DFT results

ReOCl4 (I4) was studied in r²SCAN+rVV10, where its volume per atom equals 23.1 Å3/atom.

Within r²SCAN+rVV10, AgLaSi (I41md, no. 109) is found to have a volume per atom of 23.6 Å3/atom.

CsAu2As (P41212) was studied in r2SCAN, where its volume per atom equals 35.8 Å3/atom.

Within r²SCAN+rVV10, ZrHCl (R-3m) is found to have a volume per atom of 15.2 Å3/atom.